PBEsol run on FeCoP (Pnma) finished: unit cell volume = 125.6 Å³, number of atoms in the cell = 12
r²SCAN run on MnIr₈As₂₃ (Pm, No. 6) finished: unit cell volume (Z = 1) = 618.6 Å³, volume per atom = 19.33 Å³
PET-MAD-S 1.6 (machine-learned potential) run on Cs4ZnCl6 (Im-3m) finished: cell volume (Z = 2) = 921.3 Å³, volume per atom = 41.88 Å³
PBE run on Nb₄CN₄ (I4/m, No. 87) finished: unit cell volume = 209.4 Å³, number of formula units Z = 2
LDA run on ZrMo₂Se₈ (P3̄m1, No. 164) finished: volume of the unit cell (Z = 1) = 288.1 Å³
PBEsol run on Ta₇V (R3̄m, No. 166) finished: cell volume V (hexagonal axes) = 411.0 Å³, number of formula units Z = 3
MACE-MPA-0 (machine-learned potential) run on CoCu3Al4 (P4/mmm) finished: unit-cell volume (8 atoms) = 101.5 Å³
SevenNet-l3i5 (machine-learned potential) run on Pb₂TiNbO₆ (P4/mmm, No. 123) finished: volume of the conventional unit cell (Z = 1) = 132.4 Å³, volume per atom = 13.24 Å³
HSE06 run on RbPbCl₂F (Amm2, No. 38) finished: conventional cell volume (10 atoms) = 314.4 Å³
r²SCAN run on Hf2Ta2O9 (Pma2) finished: conventional cell volume = 362.4 Å³, number of atoms in the cell = 26
r2SCANh run on pyrite-type ZnSe2 (Pa-3) finished: unit-cell volume = 249.7 Å³, number of atoms in the cell = 12, volume per atom = 20.81 Å³
HSE06 run on Mg₂PbZn₂Te₅ (I4̄m2, No. 119) finished: volume of the conventional unit cell (Z = 2) = 683.3 Å³
PBE run on Ga₂NSb (R3m, No. 160) finished: cell volume V (hexagonal axes, Z = 3) = 238.9 Å³, volume per atom = 19.91 Å³
PBEsol run on Heusler HfCu₂Al (Fm3̄m, No. 225) finished: unit-cell volume (16 atoms) = 230.8 Å³
PET-MAD-S 1.6 (machine-learned potential) run on B₃NPAs (Cm, No. 8) finished: cell volume = 131.0 Å³, number of formula units Z = 2
r²SCAN run on InGa₃As₄ (I4̄2m, No. 121) finished: unit cell volume = 385.7 Å³, number of formula units Z = 2
RPBE run on GeSi₃ (R3̄, No. 148) finished: unit-cell volume (hexagonal axes, 24 atoms) = 466.5 Å³
PBE run on K2NbBiO6 (Fm-3m) finished: unit cell volume (40 atoms) = 560.4 Å³
r²SCAN run on Mn₂Fe (I4/mmm, No. 139) finished: volume of the conventional unit cell (6 atoms) = 77.94 Å³
r2SCAN+U run on Li₂AlMoO₄ (R3̄m, No. 166) finished: conventional cell volume (hexagonal axes, Z = 3) = 204.2 Å³, volume per atom = 8.510 Å³
PBE+D3(BJ) run on CaCd₂Sb₂ (P3̄m1, No. 164) finished: unit cell volume (5 atoms) = 140.8 Å³
PET-OMat-S (machine-learned potential) run on Mn₃SnC (Pm3̄m, No. 221) finished: cell volume V (5 atoms) = 59.06 Å³, volume per atom = 11.81 Å³
r2SCAN+rVV10 run on Hf4TaNb3O18 (P1) finished: cell volume (26 atoms) = 264.4 Å³
PBEsol run on In₂AlAs₃ (P3m1, No. 156) finished: volume of the conventional unit cell (6 atoms) = 158.2 Å³